Computed values

Calculations on La₂CuAu (space group Pmn2₁, No. 31) with r2SCAN yield an interband ε2 (3 eV) of 6.9 and an interband ε2 (5 eV) of 5.3.

With r²SCAN+U, we obtain for BiCoO(AsO₄) (space group P1̄, No. 2) a distance to the next valence band of its spin of 0.01 eV.

With r2SCAN, we obtain for Y₂Mn₂Ga₂B (space group C2/m, No. 12) a volume of 16.7 Å³ per atom.

With r2SCAN, we obtain for Nb₅Ir₄Ga (space group P4/mmm, No. 123) a colour CIELAB (L*) of 80, a colour CIELAB (a*) of -2, a colour CIELAB (b*) of -1 and a colour CIELAB (C*) of 2.

With r2SCAN, we obtain for Pt₂PdIn (space group I4̄m2, No. 119) a colour CIELAB (L*) of 81, a colour CIELAB (a*) of -1, a colour CIELAB (b*) of 2 and a colour CIELAB (C*) of 2.

Calculations on w-boron nitride (applied [11̄00]–[112̄0] shear of +2.25%) with non-SCC DFTB (tight binding) yield an energy relative to the unstrained cell of 3.116 meV/atom and a shear stress of 6.965 GPa.

With r2SCAN, we obtain for Y₂Pd₃ (space group Cmce, No. 64) a unscreened plasma energy of free electrons of 3.18 eV, a least unscreened plasma energy over polarisations of 2.92 eV, a lowest plasmon of 8.77 eV, a sunlight absorbed by an opaque piece of 45 %, a daylight through a 10 nm film of 28 % and a width of hyperbolic range of 0.00 eV.

With r2SCAN, we obtain for GdS (space group Fm-3m) (remark: metallic, and in good metals electrons carry most of the heat) a bulk over shear modulus of 1.98, a longitudinal sound speed of 4.69 km/s, a transverse sound speed of 2.58 km/s, a mean sound speed of 2.87 km/s, a Debye temperature of 306 K and a minimum lattice thermal conductivity of 0.70 W/(m K). As measured, it has a Debye temperature of 325 K (NaCl structure, from elastic constants).